Computed values

Compound & Symmetry & Functional & Result \\
\hline
Pd$_4$TiMg$_3$ & P4/mmm & r2SCAN meta-GGA & elastic constant C$_{11}$ 107 GPa; elastic constant C$_{12}$ 104 GPa; elastic constant C$_{13}$ 97.7 GPa; elastic constant C$_{33}$ 129 GPa; elastic constant C$_{44}$ 58.0 GPa; elastic constant C$_{66}$ 58.9 GPa \\
Cs2Mg(H2P2O7)2·2H2O & P-1 & r2SCAN meta-GGA & elastic constant C$_{24}$ 1.6 GPa; elastic constant C$_{25}$ 2.8 GPa; elastic constant C$_{26}$ 0.8 GPa; elastic constant C$_{34}$ 1.6 GPa; elastic constant C$_{35}$ 4.7 GPa; elastic constant C$_{36}$ 3.6 GPa \\
Mg2AsN3 & Cmc21 & r2SCAN meta-GGA & elastic constant C$_{44}$ 97.7 GPa; elastic constant C$_{55}$ 86.7 GPa; elastic constant C$_{66}$ 71.1 GPa \\
Ti$_2$Ge$_3$ & Cmce & r2SCAN meta-GGA & elastic constant C$_{11}$ 168 GPa; elastic constant C$_{12}$ 76.5 GPa; elastic constant C$_{13}$ 88.0 GPa; elastic constant C$_{22}$ 220 GPa; elastic constant C$_{23}$ 51.5 GPa; elastic constant C$_{33}$ 233 GPa \\
Li2SO4·H2O & P21 & r2SCAN meta-GGA & elastic constant C$_{11}$ 58.0 GPa; elastic constant C$_{12}$ 13.3 GPa; elastic constant C$_{13}$ 22.1 GPa; elastic constant C$_{22}$ 56.1 GPa; elastic constant C$_{23}$ 17.4 GPa; elastic constant C$_{33}$ 57.8 GPa \\
ZnNi$_9$V$_2$ & P4/mmm & r2SCAN meta-GGA & elastic constant C$_{11}$ 322 GPa; elastic constant C$_{12}$ 175 GPa; elastic constant C$_{13}$ 177 GPa; elastic constant C$_{33}$ 311 GPa; elastic constant C$_{44}$ 146 GPa; elastic constant C$_{66}$ 150 GPa \\
Zn$_4$Pt$_3$Pd$_2$ & P$\bar{3}$m1 & r2SCAN meta-GGA & elastic constant C$_{11}$ 283 GPa; elastic constant C$_{12}$ 157 GPa; elastic constant C$_{13}$ 123 GPa; elastic constant C$_{33}$ 279 GPa; elastic constant C$_{44}$ 50.0 GPa; elastic constant C$_{14}$ 34.7 GPa \\
C8H8B2F4 & P21/c & r²SCAN+rVV10 & elastic constant C$_{46}$ -1.6 GPa \\
SnRb$_3$Br$_6$ & R$\bar{3}$ & r²SCAN+rVV10 & elastic constant C$_{11}$ 22.6 GPa; elastic constant C$_{12}$ 8.5 GPa; elastic constant C$_{13}$ 5.6 GPa; elastic constant C$_{33}$ 6.5 GPa; elastic constant C$_{44}$ 4.8 GPa; elastic constant C$_{14}$ -0.9 GPa \\
Ga$_3$Mn$_2$ & P4/m & r2SCAN meta-GGA & elastic constant C$_{16}$ 10.1 GPa \\
AlZnEr & P6$_3$/mmc & r2SCAN meta-GGA & elastic constant C$_{11}$ 179 GPa; elastic constant C$_{12}$ 40.5 GPa; elastic constant C$_{13}$ 49.3 GPa; elastic constant C$_{33}$ 98.9 GPa; elastic constant C$_{44}$ 71.1 GPa \\
C$_{16}$H$_{23}$NO$_8$ & P1 & r²SCAN+rVV10 & elastic constant C$_{44}$ 3.8 GPa; elastic constant C$_{55}$ 7.8 GPa; elastic constant C$_{66}$ 8.9 GPa; elastic constant C$_{14}$ -1.1 GPa; elastic constant C$_{15}$ -2.2 GPa; elastic constant C$_{16}$ 2.3 GPa \\